Nd-Co-Al compound Nd₂Co₃Al₉ in No. 63 | r2SCAN | colour CIELAB (L*): 77 | colour CIELAB (a*): -1 | colour CIELAB (b*): 0.00 | colour CIELAB (C*): 1
LaTe2 in Pma2, La 3d core level, reference: fcc lanthanum, in space group 225 | r2SCAN | initial state part of the shift: 0.45 eV
Sn₁₀Ge₅₀Te₂₃S₁₇ glass | r²SCAN+rVV10 (remark: a learned potential made the glass; this method failed its lab check; its conductivities tend to be low) | Allen-Feldman thermal conductivity (600 K): 0.206 W/(m K)
In7 N1 Sb6 in No. 160 | PBEsol | lowest optical phonon at the zone centre (negative if imaginary): -34.01 cm⁻¹
SrHf₇O₁₅ (strontium hafnium oxide) in No. 2 | HSE06 | theoretical least direct gap: 5.91 eV | theoretical band gap with spin-orbit coupling: 5.87 eV
BaMgIrSi (barium magnesium iridium silicide) in No. 129 | r2SCAN | volume: 27.5 Å³ per atom
Ca-Mn-Pt compound Ca₂MnPt₃ in No. 166, (101̄1) facet, terminated by half a plane of Pt over Ca | r2SCAN | tensile surface stress averaged over directions: 1.6 N/m
La₃SnS₂ (lanthanum tin sulfide) in No. 71 | r²SCAN+rVV10 (remark: metallic, and in good metals electrons carry most of the heat) | bulk over shear modulus: 1.79 | longitudinal sound speed: 4.52 km/s | transverse sound speed: 2.56 km/s | mean sound speed: 2.84 km/s | Debye temperature: 277 K | minimum lattice thermal conductivity: 0.57 W/(m K)
YInSe₃ (yttrium indium selenide) in No. 160, absolute temperature 300 K | r²SCAN+rVV10 | median free path (heat carriers): 49 nm | median speed (heat carriers): 1.7 km/s | median lifetime (heat carriers): 24 ps
Ag2 Al2 Se3 Te1 in No. 5, point defect F_Se, growth environment most conducive to this defect, lattice site 4c (0.25, 0.27, 0.71) | r²SCAN+rVV10 with HSE06 band edges | formation energy with Fermi level in mid gap: 1.85 eV
TaNbV4 in F-43m | rVV10 | volume: 15.4 Å³ per atom
trigonal BaSi₂ | r²SCAN+SOC (remark: The undoped crystal's own electrons and holes change the coefficient by 10 μV/K or more up to 10²¹ per cm³ at 300 K, up to 10²¹ at 600 K and up to 10²¹ at 900 K, and the second set's often at heavier doping and lower temperature too. Those values, of which some even have their sign reversed, hang on the overlap, and on giving electrons and holes the same relaxation time. r2SCAN can close a real gap. HSE06 gives these bands no gap) | undoped Seebeck coefficient (a, 300 K): -3 μV/K | undoped Seebeck coefficient (a, 600 K): -7 μV/K | undoped Seebeck coefficient (a, 900 K): -12 μV/K | undoped Seebeck coefficient (c, 300 K): 5 μV/K | undoped Seebeck coefficient (c, 600 K): 8 μV/K | undoped Seebeck coefficient (c, 900 K): 9 μV/K
MnRuSb₆ (manganese ruthenium antimonide) in No. 12 | r²SCAN+rVV10 | nearest neighbours (Ru–Sb): 2.61 Å | nearest neighbours (Mn–Sb): 2.68 Å
KAgPtF6 in P-31c | r2SCAN | electrons per atom (filled shells, K 3p): 6.0 | band centre from the valence band top (filled shells, K 3p): -11.04 eV | electrons per atom (filled shells, Ag 4d): 9.9 | band centre from the valence band top (filled shells, Ag 4d): -0.84 eV | electrons per atom (filled shells, Pt 5d): 7.4 | band centre from the valence band top (filled shells, Pt 5d): -3.42 eV
double perovskite Ba₂FeMoO₆, (110) in-plane biaxial strain of -2.4% | r2SCAN (remark: doubtful) | energy relative to the unstrained cell: 16.23 meV/atom
vertical magnesium iodide/PbBi₂Te₄ heterostructure of monolayers | r²SCAN+rVV10 with HSE06 band edges | electron barrier from the lower sheet into the upper: 2.42 eV
Au1 Br2 Cl1 K4 in No. 10 | r²SCAN+rVV10 | electrons per atom (filled shells, K 3p): 6.0 | band centre from the valence band top (filled shells, K 3p): -12.41 eV | electrons per atom (filled shells, Au 5d): 9.9 | band centre from the valence band top (filled shells, Au 5d): -1.14 eV | electrons per atom (filled shells, Br 4p): 5.8 | band centre from the valence band top (filled shells, Br 4p): -1.51 eV
Ba₂CoZnN (barium cobalt zinc nitride) in No. 123 | SevenNet-l3i5 (machine-learned potential) | bulk modulus: 43 GPa
Mg-Cu-Al compound MgCuAl₃ in No. 11 | r2SCAN | field gradient Vzz (Mg): 0.38 ×10²¹ V/m² | field gradient's asymmetry (Mg): 0.97 | quadrupole coupling size (Mg): 1.81 MHz | highest NQR line (Mg): 0.480 MHz | field gradient Vzz (Cu): 1.67 ×10²¹ V/m² | field gradient's asymmetry (Cu): 0.98
La₃FeAlS₇ (lanthanum iron aluminum sulfide) in No. 173, (112̄0) facet, terminated by La over La, from the bulk band edges | r2SCAN | surface electron affinity: 2.64 eV
BeS (beryllium sulfide) in No. 186 | GW (G₀W₀@r²SCAN) | theoretical band gap: 4.99 eV [experiment: BeS (F-43m): band gap 5.5 eV]
Pm-3m FeCo(110) on P-6m2 WC(10-10) | r²SCAN+rVV10 | work of separation: 4.86 J/m² | shortest distance across: 1.89 Å | contact potential: -0.39 eV
PdCu₃(100) deposited on erbium arsenide (100) | r²SCAN+rVV10 | work of separation: 2.25 J/m² | shortest distance across: 2.55 Å | contact potential: 0.87 eV
AuCdAlTe₃ (gold cadmium aluminum telluride) in No. 8 | r2SCAN | mean electron mass: 0.07 electron masses
Hg₂Tl₆Sb (mercury thallium antimonide) in No. 189 | r2SCAN | plasma frequency: 3.92 eV | rms Fermi velocity: 8.07 ×10⁵ m/s | resistivity times mean free path: 27.1 ×10⁻¹⁶ Ω m² | lowest plasma frequency: 3.38 eV | highest plasma frequency: 4.82 eV | resistivity times mean free path along best axis: 18.4 ×10⁻¹⁶ Ω m²
C₈H₆I₄ in No. 2, at 4.5 GPa | TASK | hole mass (harmonic mean over directions): 0.811 m_e
YScAl2 in P4/mmm | PBEsol | transverse speed of sound in a polycrystal: 3.230 km/s | elastic Debye temperature: 389.7 K
In1 S3 Sb1 in No. 62 | r²SCAN and r²SCAN+rVV10 | highest polar longitudinal frequency: 324 cm-1
Ba4 Ca1 S2 Se3 in No. 8, with the lattice vectors of CaPb₄Se₃S₂ | PBEsol | lowest optical phonon at the zone centre (negative if imaginary): 48.73 cm⁻¹ | mean electronic relative permittivity: 6.208 | long-wavelength refractive index (mean over directions): 2.492
ZrSnGe in Cmcm | the bands' velocities (r²SCAN, with PBEsol's spin-orbit correction) | plasma energy in r2SCAN, with any correction for spin-orbit coupling: 2.86 eV
Ti-Cu compound Ti₃Cu in No. 123 | rMS-RPBEl | density of states within about 0.2 eV of the Fermi level: 0.903 states/eV per atom | mean Fermi velocity: 2.083 10⁵ m/s
HfWC (hafnium tungsten carbide) in No. 157, point defect Vac_C⁰ (site 2 of 2), periodic cell with 27 atoms | r2SCAN | mean outward shift of the defect site's first shell of neighbours: 0.007 Å | largest shift of a host atom: 0.036 Å